First-principles data

r2SCAN+rVV10 run on BiCa3P [No. 127] finished: in-plane (ab) hole effective mass = 0.25 m_e, c-axis hole effective mass = 0.41 m_e
r2SCAN+D3(BJ) run on Mo4S5SeTe2 [No. 6], neutral S-site vacancy (site 2 of 5), pure-element reservoirs, 24-atom supercell finished: energy of formation = 3.40 eV
r2SCAN+rVV10 run on Ba2P7Cl [P21/m], (010) surface, ending in half a plane of P over P, Ba2P3Cl, P, 2 P and P, from the bulk band edges finished: surface IP = 4.86 eV
hybrid DFT (HSE06) run on Ga2Ni2Ba [No. 12] (remark: doubtful: it includes the strain energy of another functional's geometry) finished: E_form = -0.36 eV per atom
DFT (r2SCAN) run on Ca3AsN [Pnma] finished: shear modulus G = 49.5 GPa, Young's modulus (Y) = 119 GPa, Poisson's ratio σ = 0.20, crystallographic density D_x = 3.26 g/cc, bulk modulus (K) = 65.3 GPa, universal anisotropy index A^U = 0.02
r2SCAN+rVV10 run on amorphous silicon oxynitride (N/(N+O) = 0.56) (remark: a learned potential made the glass) finished: mass density ρ_m = 2.87 g/cc
DFT (PBEsol) run on PtZrSb [No. 62] finished: atomic volume = 19.4 A^3/atom
DFT (r2SCAN) run on W5Zr4Ta [No. 123], lattice parameters set to TaNb4W5 values finished: mean nearest-neighbor separation = 2.783 angstrom, mean bond length between the Zr site and its 8 nearest neighbours = 2.807 angstrom
r2SCAN+rVV10 run on PuCuCsS3 [No. 63] finished: spontaneous magnetization = 0.30 T
DFT (r2SCAN) run on WPbF6 [No. 225], lattice parameters set to CaWF6 values (remark: without LO-TO splitting) finished: highest-frequency Γ mode without LO–TO splitting = 736 1/cm
DFT (r2SCAN) run on C8O15Te [No. 146] finished: crystallographic density D_x = 1.64 g/cc, formation energy with respect to competing phases = 85 meV/atom, atomisation energy per atom = 5.60 eV per atom
DFT (r2SCAN) run on La2MgPd3Ga4 [P-4m2] finished: absolute value of the nuclear quadrupole coupling constant of magnesium = 2.10 MHz, highest nuclear quadrupole resonance frequency of magnesium = 0.629 MHz
DFT (r2SCAN) run on ZrSc2MgN4 [No. 121] finished: crystallographic density D_x = 3.772 g/cc, mean nearest-neighbor separation = 2.092 angstrom, unit-cell edge length a = 4.861 angstrom, lattice parameter c = 9.742 angstrom, mean bond length between the Sc site and its 4 nearest neighbours = 2.106 angstrom
r2SCAN+U+rVV10 run on perovskite CrTlO3 (remark: with a line 82% as strong at 390 cm⁻¹) finished: wavenumber of the most intense infrared absorption band = 430 1/cm
r2SCAN+U run on MnLaSrO4 [No. 107] finished: reflectance dip wavelength = 540 nm, reflectivity at the dip wavelength = 6 %
r2SCAN+U run on NiBiAc2O6 [No. 12] finished: E_form = -2.45 eV per atom
DFT (r2SCAN) run on AlPrO3 [No. 167], for T = 300 K finished: cubic-to-harmonic force ratio in percent at classical thermal displacements = 12, percentage contribution of four-phonon processes to the scattering of heat-carrying phonons = 9, wave-like tunneling share of κ_L in percent = 7
DFT (r2SCAN) run on L12 ZrIr3 [Pm-3m] (remark: metallic, and in good metals electrons carry most of the heat) finished: κ_e (Wiedemann–Franz, 300 K) = 78 W/m-K, Pugh's ratio B/G = 1.75, longitudinal sound velocity = 5.34 km s⁻¹, v_t = 3.04 km s⁻¹, mean acoustic wave velocity = 3.38 km s⁻¹, Debye temperature = 404 K, minimum lattice thermal conductivity κ_min = 1.0 W/m-K
DFT (r2SCAN) run on AlZn5Cu6 [No. 65] finished: orbital-resolved DOS at E_F for Cu 3d (eV⁻¹ per Cu atom) = 0.062, orbital-resolved DOS at E_F for Zn 3d (eV⁻¹ per Zn atom) = 0.007, orbital-resolved DOS at E_F for Al 3p (eV⁻¹ per Al atom) = 0.34
r2SCAN+rVV10 with HSE06 band edges run on Fm-3m Au(111) on F-43m GaSb(111)A (remark: this method failed a lab check: a barrier's change between two metals on one substrate) finished: n-type Schottky barrier height = 0.474 eV, p-type Schottky barrier height = 0.140 eV; vs expt.: Au on GaSb: Schottky barrier for electrons 0.61 eV ((110) face, 300 K, n-type, atomically clean surface), Schottky barrier for holes 0.07 eV (Fermi level above valence maximum at interface, from Schottky barrier data)
r2SCAN+rVV10 with HSE06 band edges run on In2ZnSe2S2 [No. 1], Mg-for-In substitution, 1a site at (0.5, 0.49, 0.0) (remark: further charges may be stable) finished: emission FWHM at 300 K for electron capture in charge state 0 = 0.38 eV
DFT (r2SCAN) run on Ca3SbIBr2 [No. 123] finished: crystallographic density D_x = 3.689 g/cc, mean nearest-neighbor separation = 3.049 angstrom, unit-cell edge length a = 6.261 angstrom, lattice parameter c = 6.072 angstrom, mean bond length between the Sb site and its 6 nearest neighbours = 3.099 angstrom
DFT (PBEsol) run on AlRuTi [No. 38], +3% axial strain along [001] at fixed cross-section finished: density of states N(E) averaged over approximately E_F ± 0.4 eV = 0.989 states/eV per atom, E_strained − E_unstrained = 9.819 meV/atom, tension-positive uniaxial stress = 7.196 GPa
r2SCAN+U run on CoMg2Tl3F9 [No. 164] finished: total magnetic moment per atom = 0.00 Bohr magnetons per atom
TASK run on InGa3P3As [Amm2], neutral As vacancy, 32-atom cell finished: net spin magnetization integrated over the cell = 1 Bohr magnetons, largest local spin magnetic moment μ_spin = 0.172 Bohr magnetons
r2SCAN+rVV10 run on C5H13KN2O9P2 [P-1] finished: Pugh's ratio B/G = 2.70, longitudinal sound velocity = 4.57 km s⁻¹, v_t = 2.27 km s⁻¹, mean acoustic wave velocity = 2.55 km s⁻¹, Debye temperature = 360 K, minimum lattice thermal conductivity κ_min = 1.1 W/m-K
r2SCAN+U run on NiCu2F5 [No. 63] finished: E_form = -1.79 eV per atom
DFT (r2SCAN) run on GaBiSrO5 [No. 15] (remark: has imaginary modes) finished: frequency of the most unstable phonon mode = -13 1/cm, upper limit of the phonon spectrum = 729 1/cm
DFT (r2SCAN) run on SrGeV2O8 [No. 147] finished: elastic modulus c15 = 3.5 GPa
hybrid DFT (HSE06) run on rutile SnO2 [No. 136], complex formed by a N-for-O substitution and an In-for-Sn substitution (remark: In_Sn–N_O(+4) may not be converged; N_O(+5) can rearrange into a lower defect; N_O(+5) may not be converged; the host may rearrange around N_O(+5)) finished: pair binding energy for p-type limit, E_F = E_v (energy cost of separating the pair) = 2.74 eV
HSE06+D3(BJ) run on Sc3VO4Br4 [Fmm2], at 3 GPa finished: softest optical mode frequency at q = 0 (negative if unstable) = 54.62 1/cm
hybrid DFT (HSE06) run on LaGeNO2 [No. 74] finished: calculated lowest direct band-gap energy E_dir = 2.172 eV